Within r2SCAN, the (10-2) facet of monoclinic DyP5 (P21/m) (terminated by half a plane of P over DyP2, from the bulk band edges) (remark: 4f levels left out) is found to have a surface electron affinity of 5.40 eV.
monoclinic holmium oxysulfate (C2/c) was studied in r2SCAN+rVV10, where its density equals 7.40 g/cc and its energy relative to competing phases equals -77 meV/atom.
Within PBEsol, tetragonal TlLa2O2 (I4/mmm) is found to have a cell volume per atom of 22.9 Å3/atom.
Within RPA+ on r2SCAN's orbitals, La migration by the interstitial mechanism in ZnS (zinc-blende, charge +3) (remark: this method missed its lab check) is found to have an E_mig for diffusion in three dimensions of 0.96 eV.